Simulation summary

* tetragonal AgBaFSe [P4/nmm, no. 129], V(Se) center, in the growth that favours it most: r2SCAN with HSE06 band edges formation energy with Fermi level at valence band top (charge +2) 0.41 eV, formation energy with Fermi level at valence band top (charge +1) 1.07 eV, formation energy with Fermi level at valence band top (charge 0) 1.75 eV, formation energy with Fermi level at valence band top (charge -1) 4.32 eV, formation energy with Fermi level at valence band top (charge -2) 6.85 eV
* trigonal Mg₂N₂Sr [P-3m1, no. 164], S(N) center, in the growth that favours it most: r2SCAN with HSE06 band edges formation energy with Fermi level at valence band top (charge +1) 0.31 eV, formation energy with Fermi level at valence band top (charge 0) 3.21 eV
* Ca3SiO [Imma], Si vacancy, in the growth that favours it most: r2SCAN with HSE06 band edges (remark: further charges may be stable) formation energy with Fermi level at valence band top (charge +3) 1.21 eV, formation energy with Fermi level at valence band top (charge +2) 0.61 eV, formation energy with Fermi level at valence band top (charge +1) 1.19 eV, formation energy with Fermi level at valence band top (charge 0) 1.77 eV
* normal spinel magnesium orthotitanate, Tiᵢ center, in the growth that favours it most: r2SCAN with HSE06 band edges formation energy with Fermi level at valence band top (charge +4) -11.43 eV, formation energy with Fermi level at valence band top (charge +3) -8.68 eV, formation energy with Fermi level at valence band top (charge +2) -5.62 eV, formation energy with Fermi level at valence band top (charge -1) 9.09 eV
* tetragonal As₄BeSi₂Zn [I-4, no. 82], V(As) center, in the growth that favours it most: r2SCAN with HSE06 band edges formation energy with Fermi level at valence band top (charge +1) 2.06 eV, formation energy with Fermi level at valence band top (charge 0) 2.63 eV, formation energy with Fermi level at valence band top (charge -1) 3.35 eV
* monoclinic CaHf₄O₁₂Sr₃ [Pm, no. 6], V(Hf) center, site 2c at 0.49 0.25 0.97, in the growth that favours it most: r2SCAN with HSE06 band edges formation energy with Fermi level at valence band top (charge +1) 5.78 eV, formation energy with Fermi level at valence band top (charge 0) 7.24 eV, formation energy with Fermi level at valence band top (charge -1) 9.32 eV
* rhombohedral CdMgSe₂ [R3m, no. 160], Cd(Se) center, site 3a at 0 0 0.88, in the growth that favours it most: r2SCAN+rVV10 with HSE06 band edges formation energy with Fermi level at valence band top (charge +4) 0.01 eV, formation energy with Fermi level at valence band top (charge +3) -0.17 eV, formation energy with Fermi level at valence band top (charge +2) -0.25 eV, formation energy with Fermi level at valence band top (charge +1) 1.17 eV, formation energy with Fermi level at valence band top (charge 0) 2.66 eV, formation energy with Fermi level at valence band top (charge -1) 5.15 eV
* tetragonal Ag₂CdO₄ [I4₁/a, no. 88], Li(Cd) center, in equilibrium with the phases into which the crystal would decompose: r2SCAN with HSE06 band edges formation energy with Fermi level at valence band top (charge +1) 1.71 eV, formation energy with Fermi level at valence band top (charge -1) 3.02 eV